First-principles data

compound  symmetry  method  electron-phonon coupling λ with 0.1 holes per atom in r2SCAN  logarithmic mean energy of the phonons that couple with 0.1 holes per atom in r2SCAN [meV]  superconducting temperature by anisotropic theory with 0.1 holes per atom in r2SCAN [K]  superconducting temperature with 0.1 holes per atom in r2SCAN [K]
InGa2Sb3  Cc  r2SCAN  0.32  11.2  0.0  0.0